Computed values

At the the bands' velocities (r2SCAN, with PBEsol's spin-orbit correction) level, kotulskite (PdTe) [P63/mmc] shows a r²SCAN intraband plasma frequency with spin-orbit coupling correction, if any of 5.32 eV.
According to r2SCAN shifted to the HSE06 gap with spin–orbit coupling, Na2TlBiCl6 [#146] has an ordinary index n_o at 589 nm (E ⊥ c) of 2.01 and a RI at 589 nm (along c) of 2.00.
According to the RPA on formation and cohesion (on r2SCAN's orbitals), BaZnGe [P63/mmc] has a RPA cohesive energy of 2.83 eV/atom and an energy of formation from the elements within the RPA of -0.572 eV/atom.
At the r²SCAN level, Mg7SiN6 [Ibam] shows a m*_h,∥c of 0.96 m_e, a b-axis hole effective mass of 1.2 m_e and a m_h* (∥ a) of 2.4 m_e.
At the r²SCAN level, Cu2Au4Al [#139] shows a product of resistivity and electron mean free path along the least favourable axis of 12.6 ×10⁻¹⁶ Ω m².
According to r²SCAN, Dy2AuAl6Si4 [#166] has a ⟨q_Bader⟩(Dy) of 1.54 e, a ⟨q_Bader⟩(Au) of -4.02 e, a ⟨q_Bader⟩(Al) of 1.86 e and a ⟨q_Bader⟩(Si) of -2.56 e.
According to r²SCAN, cesium tetrafluoroaluminate [#140] has an energy separation ΔE to the next valence band of 0.00 eV.
At the r²SCAN level, the Hf2NbSb(101) surface [#123] (terminated by half a layer of Nb over Hf) shows a surface formation energy of 1.81 J m-2.
According to r2SCAN+rVV10, α-magnesium antimonide has a calculated E_g (direct) of 1.76 eV.
At the LAK level, Cd4SnS2Se3 [#166] shows a calculated bandgap energy of 0.00 eV.
At the r²SCAN level, CaAs2O6 [#193] (at 600 kelvin) shows a frequency at 50% cumulative lattice thermal conductivity for 100 nm grains of 123 1/cm and a frequency at 90% cumulative lattice thermal conductivity for 100 nm grains of 381 1/cm.
According to r2SCAN+rVV10, USe2Br2 [#12] has a principal EFG component V_zz at the Br site of -10.3 ×10²¹ V/m², an asymmetry parameter of the electric field gradient at Br of 0.72, a magnitude of e²qQ/h at the Br site of 76.8 MHz and a highest nuclear quadrupole resonance frequency of bromine of 41.6 MHz.
At the GGA-PBEsol level, the Co2Pd6Ni(010) surface [#69] (11.1 Å thick film) shows a mean nearest-neighbor separation of 2.546 Å, a height difference between the highest and lowest nuclei in the film of 8.982 Å and a minimum atomic pair distance r_min of 2.535 Å.
According to PBEsol+DMFT, Y2Ru2Zn [Immm] (+3.6% shear strain between [010] and [100]) has a largest paramagnetic-state d-shell local moment at long times of 0.189 Bohr magnetons, a largest instantaneous d-shell moment m_inst of 1.481 Bohr magnetons and a m*/m_band of 1.192.
At the HSE06 with spin–orbit coupling level, conduction-band electrons in ordered Hg0.5Cd0.5S [#31] shows a peak thermoelectric power factor per relaxation time at 300 K of 1.4 ×10¹⁰ W/(m K² s), a peak thermoelectric power factor per relaxation time at 600 K of 3.8 ×10¹⁰ W/(m K² s) and a peak thermoelectric power factor per relaxation time at 900 K of 6.8 ×10¹⁰ W/(m K² s).
According to r²SCAN, ordered Hf0.5Zr0.5N [#194] has a product of resistivity and electron mean free path along the least favourable axis of 112 ×10⁻¹⁶ Ω m².